DFT results

## Cr₂VW (P4/mmm, tetragonal)
r²SCAN results
interband ε2 (3 eV): 26
interband ε2 (5 eV): 15

## Sr2Pt3Sn4Ge (P-4m2)
r²SCAN results
interband ε2 (0.5 eV): 91
interband ε2 (0.75 eV): 53
interband ε2 (1 eV): 35
interband ε2 (1.25 eV): 31
interband ε2 (1.5 eV): 26
interband ε2 (2 eV): 14

## Pd₂₀Si₆Sr₃ (Fm3̄m, cubic)
r²SCAN results
interband ε2 (3 eV): 11
interband ε2 (5 eV): 5.3

## Al₂Au₂Bi (I4/mmm, tetragonal)
r²SCAN results
interband ε2 (3 eV): 13
interband ε2 (5 eV): 4.9

## Ag₂IrLa₃ (Cmmm, orthorhombic)
r²SCAN results
interband ε2 (0.5 eV): 77
interband ε2 (0.75 eV): 40
interband ε2 (1 eV): 25
interband ε2 (1.25 eV): 18
interband ε2 (1.5 eV): 16
interband ε2 (2 eV): 15

## Pd₈Te (I4/mmm, tetragonal)
r²SCAN results
interband ε2 (3 eV): 9.7
interband ε2 (5 eV): 5.6

## AsCa₂InSb (P2₁/m, monoclinic)
r2SCAN+rVV10 results
interband ε2 (0.5 eV): 19
interband ε2 (0.75 eV): 17
interband ε2 (1 eV): 17
interband ε2 (1.25 eV): 13
interband ε2 (1.5 eV): 10
interband ε2 (2 eV): 7.0

## Y5Ir4Sn (P4/mmm)
r²SCAN results
interband ε2 (0.5 eV): 84
interband ε2 (0.75 eV): 72
interband ε2 (1 eV): 45
interband ε2 (1.25 eV): 30
interband ε2 (1.5 eV): 24
interband ε2 (2 eV): 11

## AlIn₅Zr₆ (Immm, orthorhombic)
r²SCAN results
interband ε2 (3 eV): 16
interband ε2 (5 eV): 13

## GeLaMg₂Sn (I4mm, tetragonal)
r²SCAN results
interband ε2 (3 eV): 15
interband ε2 (5 eV): 7.9

## Ga₃La₂Pt (Pmm2, orthorhombic)
r²SCAN results
interband ε2 (3 eV): 9.7
interband ε2 (5 eV): 8.8

## Ca₂Ge₃Ni₄Pt (P4̄m2, tetragonal)
r²SCAN results
interband ε2 (0.5 eV): 48
interband ε2 (0.75 eV): 33
interband ε2 (1 eV): 23
interband ε2 (1.25 eV): 25
interband ε2 (1.5 eV): 21
interband ε2 (2 eV): 13